{"compound": "InGeSe", "space_group": "P-3m1, trigonal", "system": "carriers: electrons", "method": "PBEsol, with HSE06's band energies", "electron mobility from full matrix elements, along the best axis [cm²/(V s)]": 6800, "electron mobility in the basal plane [cm²/(V s)]": 3500, "electron mobility along c, where the crystal is tetragonal, trigonal or hexagonal [cm²/(V s)]": 6800, "weighted electron mobility, the mobility times the density-of-states mass to the power 3/2 [cm²/(V s)]": 120, "momentum relaxation time of electrons [fs]": 250, "size of the Seebeck coefficient with 10¹⁸ electrons per cm³, by that model [μV/K]": 170}